With DFT (PBEsol), we obtain for magnetite (Fe3O4) a unit cell volume (56 atoms) of 564.9 Å³.
Calculations on monoclinic BiAs3Te3 (Cm) with PET-OMat-S+D3(BJ) (machine-learned potential) yield a cell volume V of 378.2 Å³ and a number of formula units Z of 2.
With r²SCAN+rVV10, we obtain for rhombohedral ordered CaSe0.5S0.5 (R-3m) a cell volume V (hexagonal axes) of 291.0 Å³, a number of atoms in the cell of 12 and a volume per atom of 24.25 Å³.
Calculations on monoclinic rubidium gold oxide (RbAuO2) (P21/m) with hybrid DFT (HSE06) yield a conventional cell volume of 177.2 Å³ and a number of formula units Z of 2.
Calculations on monoclinic Li2GeO3 (Cc) with rigid-ion Morse (force field) yield a cell volume of 261.0 Å³ and a number of formula units Z of 4.
With DFT (r2SCAN), we obtain for orthorhombic In4SOTe4 (Imm2) a unit cell volume (Z = 2) of 811.1 Å³ and a volume per atom of 40.56 Å³.
Calculations on tetragonal Pb2XeI2F2 (I4/mmm) with r²SCAN+rVV10 yield a volume of the unit cell (14 atoms) of 430.1 Å³.
Calculations on tetragonal BiZn4TeSBr (I-4m2) with r²SCAN+SOC yield a unit-cell volume of 373.5 Å³, a number of atoms in the cell of 16 and a volume per atom of 23.34 Å³.
Calculations on hexagonal niobium vanadium sulfide (Nb3VS8) (P-6m2) with HSE06+D3(BJ) yield a unit-cell volume of 212.5 Å³, a number of atoms in the cell of 12 and a volume per atom of 17.71 Å³.
With PET-OMAD-S (machine-learned potential), we obtain for monoclinic zirconium molybdenum carbide (Zr3Mo3C4) (C2) a cell volume V of 261.1 Å³ and a number of formula units Z of 2.
With DFT (PBEsol), we obtain for In2GeTe4 (I-4m2) a volume of the unit cell (14 atoms) of 413.6 Å³ and a volume per atom of 29.54 Å³.
Calculations on stannite InMn2CuSe4 with DFT (r2SCAN) yield a volume of the unit cell (Z = 2) of 395.0 Å³.